Crystal & Symmetry & Method & Theoretical minimum direct band gap [eV] \\
\hline
Mn2Co3Li7O12 & C2/m & r²SCAN+U & 2.48 \\